We ran GGA-PBEsol on chalcopyrite LiInTe2 (I-42d) ((110) in-plane biaxial strain of +2.4%, no out-of-plane cell relaxation) and found that its lowest optical phonon frequency at Γ (imaginary shown as negative) is 42.20 cm^-1, its average high-frequency dielectric constant is 7.277 and its static refractive index n(0) averaged over directions is 2.697.

We ran r2SCAN meta-GGA on Ca1 La2 Rh1 (P63/mmc) and found that its La quadrupolar coupling constant CQ (absolute value) is 8.37 MHz, its highest pure quadrupole resonance frequency of lanthanum is 1.79 MHz, its EFG tensor eigenvalue Vzz for Rh is -1.06 ×10²¹ V/m² and its ηQ(Rh) is 0.00.

We ran r2SCAN+rVV10 on C2/m NbSb2(20-1) on P4/mmm TiAl(101) and found that its work of separation is 2.30 J m⁻², its minimum distance across the interface d_min is 2.65 Å and its contact potential difference Φ(NbSb2) − Φ(TiAl) is 0.40 eV.

When a La-on-Tm antisite defect in orthorhombic perovskite LaTmO3 is calculated with DD-RSH-CAM (remark: 4f levels left out), the ε(3-/4-) − Ev is 6.85 eV and the Ec − ε(3-/4-) is 0.90 eV.

When an YTe contact to CdTe(001) is calculated with r2SCAN with HSE06 band edges (remark: this method failed its lab check), the φBn is 0.10 eV and the φBp is 1.14 eV.

When A15 V3Al is calculated with GAM, the formation energy per atom is -0.17 eV per atom.

When Sr2NiV11O22 (Pm) is calculated with r2SCAN+U, the 3d-projected electron count per Ni site in the occupied bands is 8.2, the occupied Ni 3d band centre relative to the VBM is -4.03 eV, the 3d-projected electron count per V site in the occupied bands is 3.0, the occupied V 3d band centre relative to the VBM is -3.30 eV, the 2p-projected electron count per O site in the occupied bands is 5.0 and the occupied O 2p band centre relative to the VBM is -4.57 eV.

We ran r2SCAN meta-GGA on Ba2 Co1 O6 Sb1 (I4/mmm) and found that its Weiss temperature is -287 K.

We ran r2SCAN meta-GGA on N2 Pr1 Ti1 (Pmmn) and found that its shear modulus of elasticity is 97 GPa and its modulus of elasticity is 245 GPa.

We ran GGA-PBEsol on Pb7 S2 Se1 Te4 (R3m) and found that its mean atomic volume is 30.3 Å3/atom.

When F12 Pb1 Rb6 (R-3) is calculated with r2SCAN meta-GGA, the net magnetization is 0.11 μB per atom.

When BaIn2Sb4 (Pnma) is calculated with r2SCAN meta-GGA (remark: without LO-TO splitting), the maximum zone-center phonon frequency (no LO-TO splitting) is 180 cm^-1.